Calculated properties

Formula, Symmetry, Theory, Magnetization M [μB/atom]
rhombohedral Cr1 Mg3 N8 Ta3, R-3m, r2SCAN meta-GGA, 0.00